First-principles data

| Compound | Symmetry | System | Functional | Result |
|---|---|---|---|---|
| Ba6Pt3Sb | P21/m | - | HSE06 | calculated fundamental gap including spin–orbit effects 0.00 eV |
| Bi2MgNiO6 | P21/c | - | r2SCAN+U | calculated fundamental gap including spin–orbit effects 0.00 eV |
| AcAsSe | P4/nmm | - | HSE06 | calculated fundamental gap including spin–orbit effects 0.00 eV |
| TaP4 | C2/c | - | HSE06 | calculated fundamental gap including spin–orbit effects 0.00 eV |
| YW2Fe10 | Immm | - | r2SCAN | calculated fundamental gap including spin–orbit effects 0.00 eV |
| NbRuPtGa | I-4m2 | - | r2SCAN | calculated fundamental gap including spin–orbit effects 0.00 eV |
| Ba3Ag2Sn9 | Immm | - | r2SCAN | calculated fundamental gap including spin–orbit effects 0.00 eV |
| PbCr3S5 | C2/m | - | r2SCAN | calculated fundamental gap including spin–orbit effects 0.00 eV |
| Sc3HfAs4 | Cmmm | - | r2SCAN | calculated fundamental gap including spin–orbit effects 0.00 eV |
| Sr2RhIrZn6 | R-3m | - | r2SCAN | calculated fundamental gap including spin–orbit effects 0.00 eV |
| NiPt6Cu | P4/mmm | - | r2SCAN | calculated fundamental gap including spin–orbit effects 0.00 eV |
| Sn0.5Ge0.5S | Pnma | randomly substituted solid solution | HSE06 | calculated fundamental gap including spin–orbit effects 1.47 eV; calculated direct gap Eg^dir 1.91 eV; calculated bowing constant of the band gap 0.25 eV |
| NiAu2Zn | P4mm | - | r2SCAN | calculated fundamental gap including spin–orbit effects 0.00 eV |